## ScCoBi (space group F-43m, #216)
r2SCAN meta-GGA results
remark: metallic, and in good metals electrons carry most of the heat
B/G: 1.62
longitudinal sound velocity: 4.24 km/s
transverse elastic wave velocity vt: 2.47 km/s
average speed of sound: 2.74 km/s
Debye temperature TD: 299 K
theoretical minimum κL: 0.69 W/m-K

## CaY2As2 (space group P4/mbm)
r2SCAN meta-GGA results
near-Fermi-level density of states (DOS, window half-width ≈ 0.2 eV): 0.220 states/eV per atom

## C4H12Cu2F4N2O4 (space group C2/c, #15)
r2SCAN+rVV10 results
H–O nearest-neighbor distance: 0.99 Å
H–C nearest-neighbor distance: 1.08 Å
N–C nearest-neighbor distance: 1.33 Å
H–F nearest-neighbor distance: 1.58 Å
Cu–F nearest-neighbor distance: 1.91 Å

## junction between KTaxSb1−xO3 (x = 0.5) and PbTiO3 on a (001) KTa0.5Sb0.5O3 substrate
a dielectric-dependent hybrid with spin–orbit coupling results
Ev(KTa0.5Sb0.5O3) - Ev(PbTiO3): -1.584 eV
calculated energy gap of KTa0.5Sb0.5O3: 5.050 eV
calculated energy gap of PbTiO3: 2.387 eV

## CrTiBr6 (space group C2/c)
r2SCAN+U+rVV10 results
hole effective mass at 8° from the a axis: 3.7 m0
m*h,b: 24 m0
hole effective mass mh* at 8° from the (001) normal: 29 m0

## LiMn2GeO6 (space group P1, #1)
r2SCAN+U results
n-type DOS effective mass: 2.7 m0
conduction band effective density of states Nc at 300 K: 1.1e+20 per cm³
gap to the next-higher conduction band in the same spin channel: 1.31 eV
effective mass of holes: 2.6 m0
density-of-states mass md* for holes: 2.5 m0
effective density of states in the valence band at 300 K: 1e+20 per cm³

## Tc3N(11-21) (space group P6_322, #182)
r2SCAN meta-GGA results
remark: on the second side of (11−21), next to Tc
dissociative adsorption barrier of gas-phase N2 (r2SCAN): 0.31 eV
kinetic barrier to dissociation of surface-bound N2 with the r2SCAN meta-GGA: 1.27 eV
N2 dissociation TS energy (r2SCAN): 0.31 eV

## ScInO3(01-12) (space group R-3, #148), outermost layer 2 O, subsurface ScIn, from the bulk band edges
HSE06 hybrid DFT results
valence band maximum below the vacuum level: 6.89 eV